ZrN (zirconium nitride) in P63/mmc was studied in LAK, where its volume of the unit cell equals 51.60 Å³ and its number of formula units Z equals 2.
Within r2SCAN+rVV10, SrLaAgS3 in Cmcm is found to have a volume of the unit cell (24 atoms) of 589.2 Å³.
Within r2SCAN+rVV10, ScAs3S6 in P21 is found to have a volume of the unit cell (Z = 2) of 485.8 Å³.
Within GGA-PBE, C in Fd-3m is found to have a volume of the unit cell (8 atoms) of 45.50 Å³ and a volume per atom of 5.688 Å³.
IrGe in Pnma was studied in BEEF-vdW, where its volume of the unit cell (8 atoms) equals 129.7 Å³.
Within r²SCAN, YbCuTeF in P4/nmm is found to have a volume of the unit cell of 149.7 Å³ and a number of atoms in the cell of 8.
CrPt8 in I4/mmm was studied in r²SCAN, where its volume of the unit cell (Z = 2) equals 270.9 Å³ and its volume per atom equals 15.05 Å³.
Cs2SnF2I4 in I4/mmm was studied in GGA-PBEsol, where its volume of the unit cell (18 atoms) equals 706.5 Å³.
Within r²SCAN, Bi2Ge2O7 in I-42d is found to have a volume of the unit cell (44 atoms) of 530.2 Å³.
CuAuCdGeTe4 in I-4 was studied in LDA, where its volume of the unit cell (Z = 2) equals 452.3 Å³.
SrAg2As2 in P4/nmm was studied in PET-OMat-S (machine-learned potential), where its volume of the unit cell equals 227.4 Å³ and its number of formula units Z equals 2.
Within MACE-MPA-0 (machine-learned potential), WMoAgAl9 in P312 is found to have a volume of the unit cell of 183.1 Å³ and a number of atoms in the cell of 12.
Ca3YLu2Rh6 in Cmmm was studied in HSE06, where its volume of the unit cell equals 468.3 Å³ and its number of atoms in the cell equals 24.
D023-ZrGa3 was studied in r²SCAN, where its volume of the unit cell (16 atoms) equals 273.3 Å³.
InB7N8 in Cmm2 was studied in PET-OMat-S+D3(BJ) (machine-learned potential), where its volume of the unit cell (Z = 2) equals 306.1 Å³.
Sc3SnC in Pm-3m was studied in PET-OMat-S (machine-learned potential), where its volume of the unit cell (5 atoms) equals 93.26 Å³.
NaSnTe2 in R-3m was studied in r2SCAN+rVV10, where its volume of the unit cell (hexagonal axes, Z = 3) equals 363.5 Å³.
Within r²SCAN, Zr4Mo3Re2Tc3 in P-6m2 is found to have a volume of the unit cell of 211.1 Å³ and a number of atoms in the cell of 12.
Cu4Al3 in R-3m was studied in EAM (force field), where its volume of the unit cell (hexagonal axes, Z = 3) equals 280.4 Å³.
La2NiZnO6 in R-3 was studied in r²SCAN, where its volume of the unit cell (hexagonal axes) equals 345.8 Å³, its number of atoms in the cell equals 30 and its volume per atom equals 11.53 Å³.
GaS in Pnnm was studied in r2SCAN+D4, where its volume of the unit cell (8 atoms) equals 176.9 Å³.
Within PBE+U, MnFeCO4 in Pnma is found to have a volume of the unit cell (Z = 4) of 322.3 Å³.
FeNi3 in Pmmm was studied in PET-OMat-S (machine-learned potential), where its volume of the unit cell (Z = 1) equals 43.96 Å³.
Mg2ZnO3 in Immm was studied in r²SCAN, where its volume of the unit cell (12 atoms) equals 113.0 Å³ and its volume per atom equals 9.418 Å³.